According to r2SCAN meta-GGA, DyAuSn [P63mc] has a CIELAB lightness L* of 80, a CIELAB a* of -1, a b* of 0.00 and a metric chroma C*_ab of 1.

According to r2SCAN meta-GGA, HfFeIrGa [F-43m] (at 600 K) has an ω at 50% κ_ph accumulation (100 nm grains) of 86 1/cm and an ω at 90% κ_ph accumulation (100 nm grains) of 173 1/cm.